BeHg2Se2Te (P3m1) | DFT-PBEsol | conventional cell volume (6 atoms) 159.0 Å³ | volume per atom 26.50 Å³
rhombohedral ZrNbN₂ (R3̄m, no. 166) | DFT-PBE | unit cell volume (hexagonal axes) 137.0 Å³ | number of atoms in the cell 12
hexagonal molybdenum mononitride (P6₃/mmc, no. 194) | DFT-PBEsol | unit cell volume (8 atoms) 78.30 Å³
cubic Fe₃In₃Sn₄ (Im3̄m, no. 229) | DFT-r2SCAN | unit cell volume 836.0 Å³ | number of atoms in the cell 40 | volume per atom 20.90 Å³